First-principles data

MoZrSi (Fmmm) by optB88-vdW => DOS within ~0.2 eV of EF 0.745 states/eV per atom
ThBiTe (P4/nmm) by r2SCAN meta-GGA => r2SCAN logarithmically averaged phonon energy ħω_log 9.2 meV, r2SCAN product λ⟨ω²⟩ of EPC constant and mean square phonon frequency 33 meV²
marcasite-type RuN2 by r2SCAN meta-GGA => shear elastic modulus 180 GPa, modulus of elasticity 453 GPa
CoBaP (Cmce) by r2SCAN meta-GGA => net magnetization 0.00 μB/atom
CuHfB (Cmcm) by r2SCAN meta-GGA => hafnium 5d density of states at the Fermi energy per eV per hafnium atom 0.46, copper 3d density of states at the Fermi energy per eV per copper atom 0.065, boron 2p density of states at the Fermi energy per eV per boron atom 0.075
Cu3GeTe4 (Pmn21) by r2SCAN+rVV10 => density of electronic states at εF 0.34 per eV per atom
MnP-type CrAs by PBE+U => net magnetization 1.57 μB/atom; vs experimental value: CrAs (zincblende, F-43m): saturation moment per atom = 1.5 μB (film, 300 K, epitaxial on GaAs(001), field in plane, SQUID magnetometry)
PbCa3H2 (Cmcm), electrons in the conduction band by HSE06 + SOC => maximum S²σ/τ at 300 K 3.1 ×10¹⁰ W/(m K² s), maximum S²σ/τ at 600 K 8.3 ×10¹⁰ W/(m K² s), maximum S²σ/τ at 900 K 14 ×10¹⁰ W/(m K² s)
AgNi3Ru2 (P4/mmm) by MS1 => formation enthalpy 0.22 eV per atom
KGaCl4 (Pnna) by r2SCAN+rVV10 and r2SCAN => band center of the strongest IR absorption 362 cm^-1, highest infrared intensity among the vibrational modes 145 km/mol, total infrared intensity 682 km/mol, maximum polar-mode LO frequency ωLO 397 cm^-1
AlIn2BN4 (Amm2) by HSE06 hybrid DFT => onset energy of strong light absorption (abs. coeff. 10/μm) 3.113 eV, reflectance R at λ = 589 nm 21.12 %, n(589 nm) 2.689, k (589 nm) 0.165, n(193 nm) 2.500, k (193 nm) 1.067
SrO2 (Pnma), point defect F_O, site 4c at 0.37 0.25 0.57 by r2SCAN with HSE06 band edges (remark: further charges may be stable) => emission FWHM at 300 K for electron capture in charge state 0 0.86 eV
Ta3VAsP3 (Pmm2), (103) surface by DFT (PBEsol) => γ_surf 2.45 J/m²
cubic C(100)/tetragonal MgSiAs2(001) by r2SCAN+rVV10 => shortest film–substrate distance 1.90 angstrom
Hf2CrIn (P4/mmm), (110) surface, 6.9 Å film by r2SCAN meta-GGA => DOS within ~0.2 eV of EF 0.665 states/eV per atom, spin polarization near EF -28.87 %, maximum site-projected spin moment 3.399 μB
MgMnCl6 (P312) by mTASK => net magnetization 0.38 μB/atom